Within HSE06, MgRhCuGa (space group Pmmm) (remark: doubtful: it relaxed to a cell whose proportions differ from the given one's by over 8%) is found to have an average DOS within approximately ±0.2 eV of the Fermi level of 0.319 states/eV per atom and a mean carrier speed at the Fermi energy of 8.405 10⁵ m/s.
orthorhombic NbTi₃C₄ (space group Cmmm) was studied in WC, where its average DOS within approximately ±0.2 eV of the Fermi level equals 0.259 states/eV per atom.